{"compound": "BiPtTe", "space_group": "P213", "method": "DFT (r2SCAN)", "volume of the conventional unit cell [Å³]": 303.8, "number of atoms in the cell": 12}
{"compound": "Cd2B", "space_group": "P-3m1", "method": "hybrid DFT (HSE06)", "cell volume V (Z = 2) [Å³]": 98.03}
{"compound": "HgZn2Te3", "space_group": "P3m1", "method": "DFT (r2SCAN)", "cell volume V (Z = 1) [Å³]": 184.7}
{"compound": "Ru4Cu", "space_group": "Immm", "method": "DFT (PBEsol)", "cell volume V (Z = 2) [Å³]": 130.3, "volume per atom [Å³]": 13.03}
{"compound": "Rb2AuAs", "space_group": "Cmcm", "method": "AM05", "unit cell volume [Å³]": 527.5, "number of atoms in the cell": 16}
{"compound": "ScBi3Sb2S9", "space_group": "P3m1", "method": "vdW-DF2", "unit cell volume [Å³]": 412.4, "number of formula units Z": 1}
{"compound": "LaYAl2O6", "space_group": "Imm2", "method": "MACE-MPA-0 (machine-learned potential)", "conventional cell volume [Å³]": 216.9, "number of formula units Z": 2, "volume per atom [Å³]": 10.84}
{"compound": "Hf2PdSb3", "space_group": "P-4m2", "method": "DFT (PBEsol)", "unit cell volume [Å³]": 128.9, "number of formula units Z": 1}
{"compound": "KLiCrO4", "space_group": "I-4", "method": "PET-OMAD-S (machine-learned potential)", "unit cell volume [Å³]": 242.8, "number of atoms in the cell": 14}
{"compound": "Co7Al", "space_group": "Fm-3m", "method": "EAM (force field)", "unit-cell volume (Z = 4) [Å³]": 375.3}
{"compound": "Y2In2Se5S", "space_group": "Cm", "method": "PET-OMat-S+D3(BJ) (machine-learned potential)", "unit cell volume [Å³]": 555.5, "number of formula units Z": 2}
{"compound": "zirconium disulfide", "space_group": "P2_1/c", "method": "PET-OMat-S (machine-learned potential)", "volume of the conventional unit cell (Z = 4) [Å³]": 252.2}
{"compound": "copper gallium diselenide", "space_group": "P3m1", "method": "DFT (PBEsol)", "cell volume [Å³]": 86.68, "number of atoms in the cell": 4, "volume per atom [Å³]": 21.67}
{"compound": "CoAlO3", "space_group": "C2/m", "method": "r2SCAN+U", "unit cell volume (20 atoms) [Å³]": 186.4}
{"compound": "CsKBiF6", "space_group": "P3m1", "method": "DFT (LDA)", "unit-cell volume [Å³]": 148.1, "number of atoms in the cell": 9}
{"compound": "Sr4Sb4Bi3P", "space_group": "I4mm", "method": "MACE-MPA-0 (machine-learned potential)", "unit cell volume [Å³]": 838.2, "number of atoms in the cell": 24}
{"compound": "TiVGe2Si2", "space_group": "C2", "method": "MACE-MPA-0 (machine-learned potential)", "cell volume V (Z = 2) [Å³]": 172.1}
{"compound": "rocksalt plutonium monoantimonide", "method": "DFT (LDA)", "volume of the conventional unit cell (8 atoms) [Å³]": 224.7}
{"compound": "NaLa5S8", "space_group": "I-4", "method": "r2SCAN+rVV10", "conventional cell volume (Z = 2) [Å³]": 661.4}
{"compound": "Sr2Zn6In", "space_group": "P-3m1", "method": "DFT (PBEsol)", "unit cell volume (9 atoms) [Å³]": 184.1, "volume per atom [Å³]": 20.46}
{"compound": "BaRu2Sb2", "space_group": "I4/mmm", "method": "DFT (r2SCAN)", "cell volume [Å³]": 246.3, "number of formula units Z": 2, "volume per atom [Å³]": 24.63}
{"compound": "Tutton salt Tl2Cu(SO4)2·6H2O", "method": "r2SCAN+U", "unit cell volume [Å³]": 675.8, "number of formula units Z": 2}
{"compound": "BaAgBi", "space_group": "P6_3/mmc", "method": "DFT (r2SCAN)", "volume of the unit cell (Z = 2) [Å³]": 201.1}
{"compound": "YPa2C3", "space_group": "I4/mmm", "method": "DFT (r2SCAN)", "unit cell volume (12 atoms) [Å³]": 198.1}